DFT results

Q: What does DFT (r2SCAN) give for Ta₂W₃Al₆ [No. 38]?
A: The unit cell volume (22 atoms) is 343.2 Å³ and the volume per atom is 15.60 Å³.

Task: estimate the GAM result for cubic HfO₂.
Answer: cell volume 131.8 Å³, number of atoms in the cell 12 and volume per atom 10.98 Å³

Q: What does DFT (PBEsol) give for Sc₂InGaO₆ [No. 8]?
A: The unit cell volume is 236.4 Å³, the number of atoms in the cell is 20 and the volume per atom is 11.82 Å³.

Task: estimate the PBE+U result for EuPtGe₂ [No. 71].
Answer: unit cell volume (Z = 8) 677.8 Å³

Q: What does DFT (r2SCAN) give for Mg₈TiHg₇ [No. 160]?
A: The cell volume V (hexagonal axes) is 973.9 Å³ and the number of atoms in the cell is 48.

Q: What does DFT (r2SCAN) give for CaAg₄As₂ [No. 166]?
A: The cell volume V (hexagonal axes, 21 atoms) is 417.5 Å³ and the volume per atom is 19.88 Å³.

Task: estimate the r²SCAN+U result for Fe₃V₂O₈ [No. 1].
Answer: unit cell volume 132.3 Å³ and number of atoms in the cell 13

Task: estimate the MS0 result for FeNiAl₂ [No. 123].
Answer: unit cell volume (Z = 1) 46.28 Å³ and volume per atom 11.57 Å³

Task: estimate the hybrid DFT (HSE06) result for Cu₃Ni₄HfV₁₆O₄₈ [No. 5].
Answer: cell volume V (144 atoms) 1954 Å³

Task: estimate the PBE+D3(BJ) result for SrMg [Pm-3m].
Answer: unit-cell volume 69.78 Å³ and number of formula units Z 1

Task: estimate the GFN1-xTB (tight binding) result for Sc₂InGa₃Al₆P₁₂ [No. 1].
Answer: unit-cell volume (24 atoms) 521.5 Å³

Task: estimate the r²SCAN+rVV10 result for NdMnSi₂ [No. 63].
Answer: unit-cell volume (16 atoms) 293.1 Å³